First-principles data

1. Cs(NH3)NH2 in Pnma, holes: HSE06 + spin-orbit coupling (remark: The holes are so heavy that they may hop rather than move in bands, which the calculation assumes) S at carrier concentration 1e+18 cm⁻³ and T = 600 K 805 μV K⁻¹, S at carrier concentration 1e+19 cm⁻³ and T = 600 K 607 μV K⁻¹, S at carrier concentration 1e+20 cm⁻³ and T = 600 K 408 μV K⁻¹, S at carrier concentration 1e+21 cm⁻³ and T = 600 K 203 μV K⁻¹
2. orthorhombic CaAgVO4 in Pnma, no. 62, conduction electrons: r2SCAN + spin-orbit coupling S at carrier concentration 1e+18 cm⁻³ and T = 600 K -701 μV K⁻¹, S at carrier concentration 1e+19 cm⁻³ and T = 600 K -503 μV K⁻¹, S at carrier concentration 1e+20 cm⁻³ and T = 600 K -308 μV K⁻¹, S at carrier concentration 1e+21 cm⁻³ and T = 600 K -132 μV K⁻¹
3. tetragonal Fe6PtPdNi2 in P4mm, no. 99: MACE-MPA-0 (machine-learned potential) arithmetic mean of the Voigt and Reuss shear moduli 57.43 GPa, Hill-averaged Young's modulus 154.0 GPa, elastic stiffness constant C11 259.9 GPa, elastic stiffness constant C12 67.69 GPa, elastic stiffness constant C13 152.8 GPa, elastic stiffness constant C33 183.2 GPa
4. D022 vanadium trialuminide, under biaxial strain of +1% in the (110) plane: AM05 density of states within about 0.2 eV of the Fermi energy 0.259 states/eV per atom, Fermi-surface average of vF 1.995 10⁵ m/s, E_strain 2.880 meV per atom, average in-plane normal stress (+ tensile, − compressive) 3.228 GPa
5. trigonal Ba7Cu3H17 in P31c, no. 159: r2SCAN shifted to the HSE06 gap static index of refraction (electronic only) 2.09, ε∞ 4.36, 589 nm refractive index 2.22, zero-frequency electronic birefringence Δn(0) 0.002, Δn(589 nm) 0.009, photon energy hν at the 1 per micron onset of direct absorption 2.91 eV
6. orthorhombic YNi5Ge2 in Immm, no. 71: r²SCAN N(EF) 0.59 per eV per atom
7. K3La3SnS8 in R-3m: r2SCAN+rVV10 electron effective mass 0.44 m₀
8. alpha-Zr in P63/mmc, (0001) surface, ending in Zr over Zr: r²SCAN surface formation energy 1.8 J m-2; vs expt.: Zr (α (hcp), P63/mmc): mean surface energy = 1.9 J/m²
9. monoclinic TlTaSBr4 in C2, no. 5: r2SCAN+rVV10 electric field gradient (EFG) Vzz at sulfur nuclei -2.10 ×10²¹ V/m², asymmetry parameter of the electric field gradient at S 0.66, magnitude of the S quadrupole coupling constant 3.53 MHz, S NQR frequency ν_NQR (highest line) 1.89 MHz
10. monoclinic C6H4BBrO2 in C2/c, no. 15, biaxially strained by -2.25% in the (001) plane, cell otherwise fixed: HSE06+D3 average distance from each atom to its closest neighbor 1.243 Å, shortest bond length from H to its first coordination sphere 1.080 Å, maximum distance from H to its first-shell neighbors 1.082 Å
11. La2RhZn3Ga4 in P-4m2: r²SCAN electric field gradient (EFG) Vzz at lanthanum nuclei -3.29 ×10²¹ V/m², asymmetry parameter of the electric field gradient at La 0.71, magnitude of the La quadrupole coupling constant 16.4 MHz, La NQR frequency ν_NQR (highest line) 3.32 MHz, electric field gradient (EFG) Vzz at rhodium nuclei -2.30 ×10²¹ V/m², asymmetry parameter of the electric field gradient at Rh 0.00
12. orthorhombic Zr7Rh2Pt2 in Imm2, no. 44: r²SCAN Re(ε) at 633 nm -3.0, imaginary relative permittivity (2nk) at 633 nm 22
13. orthorhombic ScInS3 in Cmc21, no. 36, bands: r2scan, direction: fastest, kelvin: 300, field: 100, length: 50: Monte Carlo on r2SCAN's valleys (remark: still rising where the simulation ends) peak electron drift velocity 0.407 10⁷ cm/s
14. a-In24.3Sn13.1O62.6: r2SCAN+rVV10 (remark: a learned potential made the glass; this method failed its lab check; its conductivities tend to be low) Allen-Feldman thermal conductivity at 600 K 0.881 W m⁻¹ K⁻¹
15. tetragonal Os2TiAl in P4/mmm, no. 123, (201) surface plane: r²SCAN electron work function 4.0 eV
16. triclinic In3Ga4As2Sb5 in P1, no. 1, S_As center (next to 3 Ga and 1 In), 1 in every 4 substituted: HSE06 (remark: doubtful) substitution energy E_sub 0.4 eV
17. triclinic Ag7CoF12 in P-1, no. 2: r2SCAN+U average net Bader charge per Ag atom 0.93 e, average net Bader charge per Co atom 1.95 e, average net Bader charge per F atom -0.71 e
18. monoclinic Ge2BiInTe5 in Cm, no. 8: LDA (remark: doubtful: the gap is so narrow that the bands may be inverted) electron effective mass 0.32 m₀
19. monoclinic La4As2N2Se in C2/m, no. 12: r2SCAN+rVV10 volume per atom 27 Å3/atom
20. rhombohedral Co3Sb4O6F6 in R3, no. 146: r2SCAN+U energy above the ground-state hull 0.0 meV per atom, crystal density 5.31 g/cm³, DFT+SOC formation energy -1.905 eV atom⁻¹
21. tetragonal ScAg2 in I4/mmm, no. 139: r²SCAN enthalpy of formation -0.3 eV atom⁻¹
22. rhombohedral TlAgGa2Cl8 in R-3, no. 148: r2SCAN+rVV10 VB1–VB2 splitting 0.00 eV
23. triclinic C12H11Cl3CoN6 in P-1, no. 2, P = 0.5 GPa: r2SCAN+rVV10 magnetic moment per atom 0.1 μ_B/atom
24. tetragonal Mn5GeB2 in I4/mcm, no. 140: r²SCAN bulk modulus B0 126 GPa
25. monoclinic La4CuIn in C2/c, no. 15: r²SCAN 5s orbital population per In atom (occupied states) 1.2, normalized first moment of the occupied In 5s projected density of states about EF -5.36 eV, 5p orbital population per In atom (occupied states) 2.1, normalized first moment of the occupied In 5p projected density of states about EF -1.31 eV
26. Sr2PbMnO6 in P21/c: r2SCAN+U depth of the other spin channel's band edge below the valence band maximum 0.03 eV, conduction band edge splitting ΔEc between spin channels 0.75 eV
27. A15 Nb3Rh: PBEsol (remark: without LO-TO splitting) highest Γ-point phonon frequency 286 1/cm
28. monoclinic RbZn3GaS5 in C2/c, no. 15: r²SCAN bulk modulus B0 48 GPa
29. orthorhombic Sc2ZrCo in Cmcm, no. 63: r²SCAN magnetic moment per atom 0.0 μ_B/atom
30. monoclinic Mg4Ga5Al2 in P2/m, no. 10: r²SCAN CIE 1976 lightness 94, color coordinate a* -1, b* 5, C* (CIELAB color) 5
31. rhombohedral SrGa2As2O7 in R32, no. 155: r²SCAN ωLO,max 985 1/cm
32. GeNb2O6 in Cc, electrons: HSE06 + spin-orbit coupling S at carrier concentration 1e+18 cm⁻³ and T = 600 K -764 μV K⁻¹, S at carrier concentration 1e+19 cm⁻³ and T = 600 K -566 μV K⁻¹, S at carrier concentration 1e+20 cm⁻³ and T = 600 K -367 μV K⁻¹, S at carrier concentration 1e+21 cm⁻³ and T = 600 K -168 μV K⁻¹